DFT results

CaN₆ in Fddd
functional: GGA-PBEsol
unit cell volume (Z = 8): 724.9 Å³

HfV₂Al₄ in I4/mmm
functional: GGA-PBEsol
unit cell volume: 215.3 Å³
number of formula units Z: 2
volume per atom: 15.38 Å³

MgHg3S4 in C2/m
functional: PET-OMAD-S (machine-learned potential)
unit cell volume: 331.3 Å³
number of formula units Z: 2
volume per atom: 20.70 Å³

TlScTe₂ in R3̄m
functional: r²SCAN
unit cell volume (hexagonal axes): 382.3 Å³
number of formula units Z: 3
volume per atom: 31.86 Å³

Li₂SrCr₂Se₅ in P2/c
functional: r²SCAN
unit cell volume: 1703 Å³
number of formula units Z: 8

Ba₂HfTiO₆ in Fm3̄m
functional: GGA-PBEsol
remark: doubtful: the cells may differ in a second way, such as a distortion that only some of them made, so their differences needn't come from the stated change
unit cell volume: 540.7 Å³
number of formula units Z: 4

HfCu₄Au in F4̄3m
functional: GGA-PBEsol
unit cell volume (24 atoms): 322.2 Å³
volume per atom: 13.43 Å³

Na2Ag2Cl3Br in P4/mmm
functional: PET-MAD-S 1.6 (machine-learned potential)
unit cell volume: 181.6 Å³
number of formula units Z: 1
volume per atom: 22.70 Å³